Computed values

Crystal	Symmetry	Theory	r²SCAN+U emission energy E$_{em}$ of Mn²⁺ [eV]
cubic Ba$_{2}$MgO$_{6}$Te	Fm-3m	r2SCAN+U, scaled to measurement	2.24